r2SCAN+U predicts that BiMnInO6 (P-31c) has an average vibrational frequency of the bismuth atoms of 154 cm^-1, an average vibrational frequency of the manganese atoms of 340 cm^-1, an average vibrational frequency of the indium atoms of 156 cm^-1 and an average vibrational frequency of the oxygen atoms of 445 cm^-1.
r2SCAN meta-GGA gives In6ReO12 (R-3, rhombohedral) an average vibrational frequency of the indium atoms of 163 cm^-1, an average vibrational frequency of the rhenium atoms of 190 cm^-1 and an average vibrational frequency of the oxygen atoms of 423 cm^-1.